tetragonal CaCsFe₄P₄ in P4/mmm, tetragonal by DFT (r2SCAN) -> total magnetic moment 0.00 μB/formula unit
rhombohedral BiO₆Ru₂Ti in R3, rhombohedral by DFT (PBE) (remark: another spin order may be lower) -> total magnetic moment 0.94 μB/formula unit
monoclinic Ca₃N₆Pu₂Ta in C2/m, monoclinic by DFT (r2SCAN) -> total magnetic moment 8.99 μB/formula unit
tetragonal CrPd₃S₄ in P4₂/m, tetragonal by DFT (r2SCAN) -> total magnetic moment 0.00 μB/formula unit
monoclinic Hf₁₁SiTi₃₅V in Pm, monoclinic by DFT (r2SCAN) -> total magnetic moment 0.00 μB/formula unit
Mg2Hg2Te3I2 in I-4m2 by r2SCAN+rVV10 -> total magnetic moment 0.00 μB/formula unit
triclinic F₄HgOTa in P1̄, triclinic by r2SCAN+rVV10 -> total magnetic moment 0.00 μB/formula unit
tetragonal CdU in P4/mmm, tetragonal by DFT-LDA (remark: another spin order may be lower) -> total magnetic moment 1.26 μB/formula unit
tetragonal MgMn₇O₈ in P4̄2m, tetragonal by r2SCAN+U -> total magnetic moment 5.00 μB/formula unit
calcite-type AlBO3 in R-3c by hybrid DFT (HSE06) -> total magnetic moment 0.00 μB/formula unit
tetragonal BCoRh₂Sc in P4/mmm, tetragonal by DFT (r2SCAN) -> total magnetic moment 1.01 μB/formula unit
tetragonal AsPRh₆Si in I4mm, tetragonal by DFT (r2SCAN) -> total magnetic moment 0.00 μB/formula unit